Simulation summary

## Ca2LaBi5 (space group I4/mmm)
r2SCAN+rVV10 results
cell volume V (Z = 2): 492.2 Å³
volume per atom: 30.76 Å³

## RaSrSTe (space group R3m)
PET-MAD-S 1.6 (machine-learned potential) results
cell volume V (hexagonal axes, Z = 3): 438.2 Å³